Calculated properties

At the r2SCAN level, Zr3MnB7 (space group Cmcm) shows an E_f of -0.88 eV/atom.
At the r2SCAN+U level, Mg6VO8 (space group I4/mmm) shows a calculated E_g of 1.27 eV.
At the HSE06 level, tetragonal Ru2LaSb2 (space group #139) shows a single-crystal elastic constant C33 of 188.9 GPa, a single-crystal elastic constant C44 of 65.19 GPa, a ν (Hill average) of 0.273, a longitudinal wave velocity of the polycrystalline aggregate of 4.888 km/s, a transverse sound velocity v_t of the polycrystalline aggregate of 2.730 km/s and a Debye temperature derived from elastic moduli of 324.9 K.
According to r2SCAN, MgCr2Se4 (space group Fd-3m) has a valence band effective density of states N_v at room temperature of 3.5e+20 cm^-3, an energy separation to the next valence band of the same spin of 0.00 eV and an energy offset to the valence-band maximum of the other spin channel of 0.11 eV.
At the r2SCAN level, hexagonal Tl2AuMg3La3 (space group #189) shows a lightness (L*) of 81, an a* of 0.00, a CIELAB b* of 4 and a C* (CIELAB color) of 4.
According to r2SCAN, monoclinic Au3Pd2 (space group #15) has a magnetic moment per atom of 0.00 μB/atom.
At the HSE06 level, orthorhombic Ti2Hf4SiGe3 (space group #38) (-1.2% uniaxial strain parallel to [100]) shows an electronic density of states near the Fermi level (within about 0.2 eV) of 0.535 states/eV per atom, an E_strained − E_unstrained of 1.503 meV/atom and a uniaxial tensile stress (negative in compression) of -2.382 GPa.
According to r2SCAN, BaMg2Au2 (space group I4/mmm) has a highest phonon energy ħω_max of 33 meV.
According to r2SCAN + spin-orbit coupling, NaScP2O7 (space group P21/c) has a valence-band spin splitting Δ_v of 0.00 meV, a spin-splitting parameter α of the valence band of 0.00 eV Å, a spin splitting of the conduction band of 0.00 meV and a spin-splitting parameter α of the conduction band of 0.00 eV Å.
At the r2SCAN level, cubic NiMg2 (space group #225) shows an E_f of 0.12 eV/atom. When NiMg2 (P6222) is measured, the formation enthalpy is -51.9 kJ/mol.
At the r2SCAN+rVV10 with HSE06 band edges level, Mg2Si (111) (Fm-3m) on a GaAs (111)B (F-43m) substrate, fit 2 shows a band offset VBM(Mg2Si) − VBM(GaAs) of -0.612 eV and a band offset CBM(Mg2Si) − CBM(GaAs) of -1.38 eV.
At the r2SCAN level, tetragonal BiIn8 (space group #139) shows a ratio of absorption cross-section to particle volume for a small sphere suspended in water at wavelengths of 400 to 700 nm of 5.6 μm²/μm³ and a ratio of absorption cross-section to particle volume for a small sphere suspended in water at wavelengths of 700 to 1350 nm of 1.5 μm²/μm³.